Simulation summary

Crystal	Space group	Theory	Softest optical mode frequency at q = 0 (negative if unstable) [cm-1]
CuAu-ordered Ga2PAs	P-4m2	PET-OMAD-S+D3(BJ) (machine-learned potential)	75.35